{"formula": "MgPtSc", "sg": "No. 107", "xc": "DFT (PBEsol)", "conventional cell volume (Z = 2) [Å³]": 109.7}
{"formula": "Li₂MgSe₄Ti", "sg": "No. 82", "xc": "DFT (r2SCAN)", "conventional cell volume (Z = 2) [Å³]": 399.1, "volume per atom [Å³]": 24.95}
{"formula": "Fe₂O₄Sr", "sg": "No. 97", "xc": "r2SCAN+U", "conventional cell volume [Å³]": 202.9, "number of atoms in the cell": 14}
{"formula": "NiPdSi₂", "sg": "No. 31", "xc": "MACE-MPA-0 (machine-learned potential)", "conventional cell volume (Z = 2) [Å³]": 107.9, "volume per atom [Å³]": 13.48}
{"formula": "Au₃Ba₂Mg", "sg": "No. 69", "xc": "DFT (r2SCAN)", "conventional cell volume (Z = 8) [Å³]": 1417}
{"formula": "La2CrCo3P4", "sg": "P-4m2", "xc": "DFT (r2SCAN)", "remark": "doubtful", "conventional cell volume (10 atoms) [Å³]": 156.9}
{"formula": "TiPtS3Se", "sg": "P3m1", "xc": "rVV10", "conventional cell volume [Å³]": 122.5, "number of formula units Z": 1}
{"formula": "zinc-blende boron monophosphide", "xc": "BLYP", "conventional cell volume (8 atoms) [Å³]": 97.57}